Calculated properties

## BiInO<sub>4</sub> (space group #13), start: HSE06, carriers: electrons
G0W0 from HSE06 results
G0W0 electron effective mass along the lightest direction: 0.15 m₀
G0W0 electron effective mass along the heaviest direction: 0.20 m₀
assured electron density-of-states effective mass (G0W0): 0.17 m₀
G0W0 Fermi surface complexity factor for electrons: 1
assured electron Fermi-surface complexity factor N<sub>v</sub>*K* at the G₀W₀ level: 1